Simulation summary

| Crystal | Space group | Case | Theory | Remark | Result | expt. |
|---|---|---|---|---|---|---|
| (1 1 0) intermetallic ScRhCuAl surface | F-43m | d_slab = 13.1 Å | DFT-LDA | doubtful: it includes the strain energy of another functional's geometry | surface energy 1.64 J/m2 | - |
| Zn2VO(PO4)2 | I4cm | 1s core orbital of oxygen | r2SCAN+U | - | binding energy from the valence band top 530.45 eV | - |
| intermetallic Zr3FePd12 | P4/mmm | - | r2SCAN meta-GGA | - | net magnetic moment 0.00 μB/atom | - |
| NiVF6 (nickel vanadium fluoride) | R-3 | - | r2SCAN meta-GGA | - | bulk modulus 34 GPa | - |
| Ag4Cu2AsPSe8 | C2 | - | DFT (PBEsol) | - | formation energy -0.07 eV/atom | - |
| La2Rh5Zn2In | P4/mbm | - | r2SCAN meta-GGA | - | interband ε2 (0.5 eV) 64; interband ε2 (0.75 eV) 35; interband ε2 (1 eV) 22; interband ε2 (1.25 eV) 24; interband ε2 (1.5 eV) 25; interband ε2 (2 eV) 17 | - |
| intermetallic MgTiCoPt | F-43m | - | r2SCAN meta-GGA | - | mean Bader charge (Mg) 1.60 e; mean Bader charge (Ti) 1.48 e; mean Bader charge (Co) -0.69 e; mean Bader charge (Pt) -2.38 e | - |
| BaGaAlO4 (barium gallium aluminum oxide) | C2 | - | HSE06 hybrid DFT | - | computed least direct gap 5.35 eV; computed band gap with spin-orbit coupling 5.35 eV | - |
| intermetallic ScIrPtZn | F-43m | - | r2SCAN meta-GGA | - | states at Fermi level with spin-orbit coupling 0.23 per eV per atom; cohesive energy with spin-orbit coupling 5.07 eV/atom | - |
| WOTe7Cl5 | Pcca | - | r2SCAN+rVV10 shifted to the HSE06 gap | - | computed onset above band gap 0.21 eV; onset of direct absorption at 10 per μm 1.80 eV; direct absorption at 589 nm 8.7 per μm; efficiency of an ideal solar cell 0.5 μm thick by direct absorption 26.2 % | - |
| 9R-ZnS | R3m | - | GW (G0W0 from r2SCAN) | - | computed smallest direct gap 3.639 eV | ZnS (β, F-43m): band gap 3.6 eV (0 K) |
| TaAgAl | Imma | - | r2SCAN meta-GGA | - | lowest optical phonon at the zone centre (negative if imaginary) 51.39 cm⁻¹ | - |